Calculated properties

When Mn2B (I4/mcm) is calculated with PBEsol, the formation energy per atom is -0.50 eV per atom. In the lab, Mn2B (I4/mcm) shows a formation enthalpy of -91.6 kJ/mol (tetragonal, 298 K).